Calculated properties

Q: What does PBEsol give for the calcium iodide CaI2 (Pnnm, orthorhombic)?
A: The bulk modulus B is 18 GPa.

Q: What does PET-OMAD-S (machine-learned potential) give for ordered Cd0.5Hg0.5Se (R3m, rhombohedral)?
A: The bulk modulus B is 51 GPa.

Q: What does PBEsol give for B2 AuMg?
A: The bulk modulus B is 93 GPa.

Task: estimate the PET-OMAD-S (machine-learned potential) result for MoPt (Pmma).
Answer: bulk modulus B 288 GPa

Q: What does PBEsol give for LaHg intermetallic (R-3m, rhombohedral)?
A: The bulk modulus B is 59 GPa.

Q: What does PBEsol give for ordered Cd0.5Hg0.5S0.5Se0.5 (P3m1, trigonal)?
A: The bulk modulus B is 55 GPa.

Task: estimate the PBEsol result for ordered Ge0.75Sn0.25 (P-4m2, tetragonal).
Answer: bulk modulus B 59 GPa

Task: estimate the PBEsol result for CuAgAl2S4 (I-4).
Answer: bulk modulus B 83 GPa

Q: What does SevenNet-l3i5 (machine-learned potential) give for the zirconium vanadium carbide ZrVC2 (P4/mmm, tetragonal)?
A: The bulk modulus B is 234 GPa.

Task: estimate the PBEsol result for ordered Sc0.5In0.5N (R-3m, rhombohedral).
Answer: bulk modulus B 197 GPa

Q: What does PBEsol give for chalcopyrite GaLiTe2 (I-42d, tetragonal) (at 0.5 GPa)?
A: The bulk modulus B is 32 GPa.

Q: What does PET-OMAD-S (machine-learned potential) give for zircon-type LuAsO4?
A: The bulk modulus B is 118 GPa.

Q: What does MACE-MPA-0+D3(BJ) (machine-learned potential) give for the potassium lanthanum hafnium oxide KLaHf2O6 (P4/mmm, tetragonal)?
A: The bulk modulus B is 178 GPa.

Q: What does r2SCAN give for LiCu2 intermetallic (P6/mmm, hexagonal)?
A: The bulk modulus B is 86 GPa.

Q: What does r2SCAN give for Th4Si3Te2 (P-3m1, trigonal)?
A: The bulk modulus B is 82 GPa.

Q: What does r2SCAN give for the lithium lutetium oxide LiLuO2 (I4_1/amd, tetragonal)?
A: The bulk modulus B is 112 GPa.

Q: What does LDA give for MgGeN2 (P3m1, trigonal)?
A: The bulk modulus B is 139 GPa.

Q: What does PBEsol give for Pb2SnS3 (I4/mmm)?
A: The bulk modulus B is 60 GPa.

Q: What does r2SCAN+rVV10 give for the rubidium platinum carbide Rb2PtC4 (P-3m1, trigonal)?
A: The bulk modulus B is 39 GPa.

Q: What does PBEsol give for B1 BaS (+2% biaxial strain in the (001) plane)?
A: The bulk modulus B is 40 GPa.
In experiments on unstrained BaS (Fm-3m), the bulk modulus is 55.6 GPa.

Q: What does r2SCAN give for Zr3GeO8 (I-42m, tetragonal)?
A: The bulk modulus B is 219 GPa.

Q: What does LDA give for BAl2P2As (I-4m2, tetragonal)?
A: The bulk modulus B is 101 GPa.

Task: estimate the PBEsol result for zincblende AlP (at 2 GPa).
Answer: bulk modulus B 95 GPa
In the lab, AlP (F-43m) at ambient pressure shows a bulk modulus of 95 GPa.

Q: What does PBEsol give for ordered Mg0.5Zn0.5O (P3m1, trigonal) (+0.75% biaxial strain in the (0001) plane)?
A: The bulk modulus B is 128 GPa.